CdCu2S2 in I4/mmm
functional: r2SCAN meta-GGA
cell volume (10 atoms): 166.0 Å³
volume per atom: 16.60 Å³

MgGa$_2$Te$_4$ in I$\bar{4}$
functional: r²SCAN+rVV10
unit-cell volume (Z = 2): 448.4 Å³

PdTl in P6$_3$/mmc
functional: r2SCAN meta-GGA
cell volume V (Z = 2): 86.60 Å³

Ra$_2$NiPoO$_6$ in R$\bar{3}$m
functional: r²SCAN+U
unit-cell volume (hexagonal axes, Z = 6): 925.2 Å³